Simulation summary

crystal; symmetry; theory; result
Pb1 S1; I4/mmm; DFT-LDA; "unit cell volume 99.42 Å³; number of atoms in the cell 4"
Al3 Cu1 Ge2 Mg3; P-62m; optB88-vdW; "unit cell volume 164.6 Å³; number of formula units Z 1"
La4N2Te3; Pnnm; GGA-PBE; "unit cell volume (Z = 2) 545.6 Å³; volume per atom 30.31 Å³"
C1 Sn1; Imm2; DFT-LDA; unit cell volume (Z = 6) 207.2 Å³
MnFe2Ni; I4/mmm; r2SCAN meta-GGA; "unit cell volume 93.92 Å³; number of formula units Z 2"
Ag3VTe4; P-43m; DFT-LDA; "unit cell volume 234.8 Å³; number of atoms in the cell 8; volume per atom 29.35 Å³"
C2 Cd1 O6 Zn1; P-1; r2SCAN meta-GGA; "unit cell volume 311.7 Å³; number of formula units Z 3; volume per atom 10.39 Å³"
In16 O40 Pb1 Sr15; P1; r2SCANh; "unit cell volume 1117 Å³; number of atoms in the cell 72"
Au1 Sn2; Fm-3m; GGA-PBEsol; "unit cell volume (12 atoms) 297.9 Å³; volume per atom 24.82 Å³"
Cd3 Mg1 S4; P-43m; WC; "unit cell volume 195.6 Å³; number of atoms in the cell 8"
Cd5 Se4 Te1; I4/m; GGA-PBEsol; "unit cell volume 464.8 Å³; number of atoms in the cell 20"
In2Ga2As3Sb; Pm; GGA-PBE; "unit cell volume 225.4 Å³; number of formula units Z 1"
C5 V2 W3; P-6m2; GGA-PBEsol; "unit cell volume (10 atoms) 98.24 Å³; volume per atom 9.824 Å³"
Ca1 Ge1 Si3; Fmm2; GGA-PBEsol; unit cell volume (20 atoms) 378.6 Å³
F6 Fe1 Mn1; P21/c; r2SCAN+U; "unit cell volume 206.1 Å³; number of atoms in the cell 16; volume per atom 12.88 Å³"
Cu5 Si1; Amm2; GGA-PBEsol; unit cell volume (12 atoms) 138.5 Å³